Computed values

## PtCo3Si4 [Amm2, #38]
PBE results
remark: another spin order may be lower
magnetic moment: 1.34 μB per formula unit

## MnFe2 [I4/mmm]
r2SCAN results
total spin moment: 0.00 μB per formula unit

## Ho3Ag4Sb4 [P-43m, #215]
r2SCAN results
remark: 4f moments left out
total spin moment: 0.00 μB per formula unit

## Sr5Ca2Hf7(BO3)14 [R-3]
PBE0 results
total spin moment per formula unit: 0.00 μB